Compound  Symmetry  Theory  Remark  Result
silver gallium oxide AgGaO2  P-4m2  r2SCAN  -  magnetic moment 0.00 μB per formula unit
vanadium antimonide VSb2  I4/mcm  PBEsol  -  magnetic moment per formula unit 0.00 μB
Fe-Ga compound Fe5Ga  C2/m  r2SCAN  -  total magnetic moment per formula unit 12.59 μB
VWSe2Te2  P3m1  PBEsol+SOC  another spin order may be lower  net magnetic moment 0.83 μB/formula unit
Ta-Fe compound TaFe  Pm-3m  PBEsol  -  total magnetic moment per formula unit 0.88 μB
Tm-Pd-Ga compound TmPdGa  Pnma  PBE  4f moments left out  magnetic moment 0.00 μB/formula unit
calcium zirconium vanadium oxide CaZrV2O8  I-4m2  r²SCAN+rVV10  -  total magnetic moment per formula unit 0.00 μB
calcium manganese tin telluride Ca3MnSnTe2  P4/nmm  r2SCAN  -  magnetic moment per formula unit 0.00 μB
VPtIn  F-43m  PBE  -  magnetic moment per formula unit 0.00 μB
lanthanum vanadium germanide LaVGe3  P6_3/mmc  r2SCAN  -  net magnetic moment 0.00 μB per formula unit
strontium manganese platinum telluride SrMn2PtTe6  P-3m1  r2SCAN  -  total magnetic moment per formula unit 0.00 μB
NiAs-type CoAs  -  r²SCAN+rVV10  the magnetic order is undecided  magnetic moment 0.00 μB per formula unit
Sc-Mn-Co compound Sc3MnCo8  R3m  r2SCAN  -  total spin moment 14.29 μB per formula unit
strontium titanium ruthenium oxide Sr2TiRuO6  Fm-3m  LAK  -  magnetic moment 2.0 μB/formula unit
EuCd2  Imma  r2SCAN  -  net moment per formula unit 0.00 μB
Eu3PBi  P-6m2  PBE  another spin order may be lower  total spin moment 20.99 μB per formula unit